First-principles data

[PET-MAD, by thermodynamic integration] D022 titanium trialuminide (TiAl3): melting temperature Tm calculated with a foundation potential = 1826 K, ΔH_fus (uMLIP) = 125.2 kJ/mol, ΔV_fus/V from a universal MLIP = 9.6 %; vs measured: melting point = 1392.9 °C (incongruent, peritectic)
[PET-OMat, by thermodynamic integration] colquiriite-type CrCaLiF6: melting temperature Tm calculated with a foundation potential = 955 K, ΔH_fus (uMLIP) = 75.6 kJ/mol, ΔV_fus/V from a universal MLIP = 8.8 %